DFT results

With r2SCAN with HSE06 band edges, we obtain for a Li-on-Zn substitution (Li_Zn) in α-ZnP2O6 (C2/c, monoclinic) (remark: further charges may be stable) a ZPL position for electron capture by a center of charge 0 of 5.38 eV, a relaxation energy E_rel (electron capture, initial charge 0) of 1.52 eV, a mean energy of the phonons coupled to electron capture by a center of charge 0 of 101 meV, a Huang–Rhys factor (lower bound) for electron capture in the 0 charge state of 15.1, a classical CC-diagram barrier to nonradiative electron trapping by a defect of charge 0 of 2.46 eV and an emission peak energy for radiative electron capture in charge state 0 of 3.86 eV.
With r2SCAN with HSE06 band edges, we obtain for a N-on-O substitution (N_O) in Ca2Ta2O7 (C2/m, monoclinic) (Wyck. 2c, x/a = 0, y/b = 0, z/c = 0.5) (remark: further charges may be stable) a ZPL position for electron capture by a center of charge 0 of 3.95 eV, a relaxation energy E_rel (electron capture, initial charge 0) of 1.07 eV, a mean energy of the phonons coupled to electron capture by a center of charge 0 of 57 meV, a Huang–Rhys factor (lower bound) for electron capture in the 0 charge state of 18.8 and an emission peak energy for radiative electron capture in charge state 0 of 2.88 eV.